Computed values

| compound | symmetry | system | method | remark | result |
|---|---|---|---|---|---|
| LaPdScTe3 | P2_1/m | free carriers (electrons) | r2SCAN + SOC | The undoped crystal's own electrons and holes change the coefficient by 10 μV/K or more up to 10²⁰ per cm³ at 300 K, up to 10²⁰ at 600 K and up to 10²⁰ at 900 K, and the second set's often at heavier doping and lower temperature too. Those values hang on the overlap, and on giving electrons and holes the same relaxation time. r2SCAN can close a real gap. HSE06 gives these bands no gap | S (600 K, doping 1e+18 cm⁻³) -11 uV/K; S (600 K, doping 1e+19 cm⁻³) -14 uV/K; S (600 K, doping 1e+20 cm⁻³) -39 uV/K; S (600 K, doping 1e+21 cm⁻³) -46 uV/K |
| SrCuSeF | P4/nmm | on the lattice of SrCuSF | PBEsol | doubtful | directionally averaged hole effective mass (harmonic mean) 0.591 m0 |